NiCu3Ag3Zn (No. 38)
functional: r²SCAN
average bond length from Ag to its 12 closest atoms: 2.716 angstrom